monoclinic InAu2SbO4 [#10] by GGA-PBEsol -> volume of the unit cell 125.9 Å³, number of formula units Z 1, volume per atom 15.74 Å³